r2SCAN meta-GGA gives CaNi6P4 (P-6m2) an imaginary dielectric function ε2 (interband only) at 3 eV of 9.6 and an imaginary dielectric function ε2 (interband only) at 5 eV of 7.4.
r2SCAN meta-GGA gives La2Ni3IrGe4 (P4mm) an imaginary dielectric function ε2 (interband only) at 3 eV of 9.9 and an imaginary dielectric function ε2 (interband only) at 5 eV of 9.1.
r2SCAN meta-GGA predicts that ZrPd4Sb (Cmmm) has an imaginary dielectric function ε2 (interband only) at 3 eV of 16 and an imaginary dielectric function ε2 (interband only) at 5 eV of 8.7.
r2SCAN meta-GGA gives Ca3Mg2Ag7 (R-3m) an imaginary dielectric function ε2 (interband only) at 0.5 eV of 131, an imaginary dielectric function ε2 (interband only) at 0.75 eV of 51, an imaginary dielectric function ε2 (interband only) at 1 eV of 23, an imaginary dielectric function ε2 (interband only) at 1.25 eV of 11, an imaginary dielectric function ε2 (interband only) at 1.5 eV of 6.5 and an imaginary dielectric function ε2 (interband only) at 2 eV of 4.3.
r2SCAN+U gives CuNi2O4 (Fd-3m) an imaginary dielectric function ε2 (interband only) at 3 eV of 4.6 and an imaginary dielectric function ε2 (interband only) at 5 eV of 2.4.
r2SCAN meta-GGA predicts that Hf3ZrRh2 (P4mm) has an imaginary dielectric function ε2 (interband only) at 3 eV of 16 and an imaginary dielectric function ε2 (interband only) at 5 eV of 9.1.
r2SCAN meta-GGA gives Rh2PtZn3 (P-3m1) an imaginary dielectric function ε2 (interband only) at 3 eV of 11 and an imaginary dielectric function ε2 (interband only) at 5 eV of 4.6.
r2SCAN meta-GGA predicts that ZrTi3Ru2 (P4/mmm) has an imaginary dielectric function ε2 (interband only) at 3 eV of 26 and an imaginary dielectric function ε2 (interband only) at 5 eV of 11.
r2SCAN meta-GGA gives Mn5Ru3 (Cmmm) an imaginary dielectric function ε2 (interband only) at 0.5 eV of 81, an imaginary dielectric function ε2 (interband only) at 0.75 eV of 61, an imaginary dielectric function ε2 (interband only) at 1 eV of 44, an imaginary dielectric function ε2 (interband only) at 1.25 eV of 38, an imaginary dielectric function ε2 (interband only) at 1.5 eV of 35 and an imaginary dielectric function ε2 (interband only) at 2 eV of 34.
r2SCAN meta-GGA gives YAg2Sn (Pmmn) an imaginary dielectric function ε2 (interband only) at 3 eV of 11 and an imaginary dielectric function ε2 (interband only) at 5 eV of 8.7.
r2SCAN meta-GGA gives Ni4Zn3Sn (I4/mmm) an imaginary dielectric function ε2 (interband only) at 3 eV of 7.2 and an imaginary dielectric function ε2 (interband only) at 5 eV of 7.7.
r2SCAN+rVV10 predicts that SrSn3Sb4 (Pnma) has an imaginary dielectric function ε2 (interband only) at 0.5 eV of 3.0, an imaginary dielectric function ε2 (interband only) at 0.75 eV of 4.6, an imaginary dielectric function ε2 (interband only) at 1 eV of 6.5, an imaginary dielectric function ε2 (interband only) at 1.25 eV of 9.4, an imaginary dielectric function ε2 (interband only) at 1.5 eV of 11 and an imaginary dielectric function ε2 (interband only) at 2 eV of 21.
r2SCAN meta-GGA predicts that LaAu2ZnAl2 (P-3m1) has an imaginary dielectric function ε2 (interband only) at 0.5 eV of 43, an imaginary dielectric function ε2 (interband only) at 0.75 eV of 33, an imaginary dielectric function ε2 (interband only) at 1 eV of 27, an imaginary dielectric function ε2 (interband only) at 1.25 eV of 24, an imaginary dielectric function ε2 (interband only) at 1.5 eV of 21 and an imaginary dielectric function ε2 (interband only) at 2 eV of 19.
r2SCAN meta-GGA predicts that Y2PtGe2 (P4/mbm) has an imaginary dielectric function ε2 (interband only) at 0.5 eV of 30, an imaginary dielectric function ε2 (interband only) at 0.75 eV of 20, an imaginary dielectric function ε2 (interband only) at 1 eV of 19, an imaginary dielectric function ε2 (interband only) at 1.25 eV of 19, an imaginary dielectric function ε2 (interband only) at 1.5 eV of 15 and an imaginary dielectric function ε2 (interband only) at 2 eV of 19.
r2SCAN meta-GGA gives La2Au4SnSb (P-3m1) an imaginary dielectric function ε2 (interband only) at 0.5 eV of 72, an imaginary dielectric function ε2 (interband only) at 0.75 eV of 53, an imaginary dielectric function ε2 (interband only) at 1 eV of 30, an imaginary dielectric function ε2 (interband only) at 1.25 eV of 21, an imaginary dielectric function ε2 (interband only) at 1.5 eV of 19 and an imaginary dielectric function ε2 (interband only) at 2 eV of 17.
r2SCAN meta-GGA predicts that Ca2InSn (P4/mmm) has an imaginary dielectric function ε2 (interband only) at 3 eV of 8.9 and an imaginary dielectric function ε2 (interband only) at 5 eV of 6.4.
r2SCAN+rVV10 predicts that La8SiP3Cl4 (R-3m) has an imaginary dielectric function ε2 (interband only) at 0.5 eV of 27, an imaginary dielectric function ε2 (interband only) at 0.75 eV of 30, an imaginary dielectric function ε2 (interband only) at 1 eV of 11, an imaginary dielectric function ε2 (interband only) at 1.25 eV of 5.1, an imaginary dielectric function ε2 (interband only) at 1.5 eV of 3.0 and an imaginary dielectric function ε2 (interband only) at 2 eV of 3.2.
r2SCAN meta-GGA predicts that LaYPd4Sn2 (R-3m) has an imaginary dielectric function ε2 (interband only) at 0.5 eV of 36, an imaginary dielectric function ε2 (interband only) at 0.75 eV of 26, an imaginary dielectric function ε2 (interband only) at 1 eV of 16, an imaginary dielectric function ε2 (interband only) at 1.25 eV of 13, an imaginary dielectric function ε2 (interband only) at 1.5 eV of 11 and an imaginary dielectric function ε2 (interband only) at 2 eV of 10.
r2SCAN meta-GGA gives Sc2Mg3Ag4 (P-3m1) an imaginary dielectric function ε2 (interband only) at 0.5 eV of 93, an imaginary dielectric function ε2 (interband only) at 0.75 eV of 49, an imaginary dielectric function ε2 (interband only) at 1 eV of 32, an imaginary dielectric function ε2 (interband only) at 1.25 eV of 19, an imaginary dielectric function ε2 (interband only) at 1.5 eV of 14 and an imaginary dielectric function ε2 (interband only) at 2 eV of 9.2.
r2SCAN meta-GGA gives Ca2Rh2Sb (C2/c) an imaginary dielectric function ε2 (interband only) at 0.5 eV of 44, an imaginary dielectric function ε2 (interband only) at 0.75 eV of 33, an imaginary dielectric function ε2 (interband only) at 1 eV of 29, an imaginary dielectric function ε2 (interband only) at 1.25 eV of 25, an imaginary dielectric function ε2 (interband only) at 1.5 eV of 24 and an imaginary dielectric function ε2 (interband only) at 2 eV of 15.
r2SCAN meta-GGA gives MgRuGa (Pmmm) an imaginary dielectric function ε2 (interband only) at 3 eV of 5.2 and an imaginary dielectric function ε2 (interband only) at 5 eV of 9.0.
r2SCAN meta-GGA gives CuAgAl (C2/m) an imaginary dielectric function ε2 (interband only) at 3 eV of 12 and an imaginary dielectric function ε2 (interband only) at 5 eV of 4.7.
r2SCAN+rVV10 gives SrCoSi (P4/nmm) an imaginary dielectric function ε2 (interband only) at 0.5 eV of 17, an imaginary dielectric function ε2 (interband only) at 0.75 eV of 23, an imaginary dielectric function ε2 (interband only) at 1 eV of 26, an imaginary dielectric function ε2 (interband only) at 1.25 eV of 18, an imaginary dielectric function ε2 (interband only) at 1.5 eV of 15 and an imaginary dielectric function ε2 (interband only) at 2 eV of 9.2.
r2SCAN meta-GGA gives Ag9InAl2 (P4/mmm) an imaginary dielectric function ε2 (interband only) at 0.5 eV of 29, an imaginary dielectric function ε2 (interband only) at 0.75 eV of 31, an imaginary dielectric function ε2 (interband only) at 1 eV of 9.7, an imaginary dielectric function ε2 (interband only) at 1.25 eV of 7.1, an imaginary dielectric function ε2 (interband only) at 1.5 eV of 11 and an imaginary dielectric function ε2 (interband only) at 2 eV of 9.1.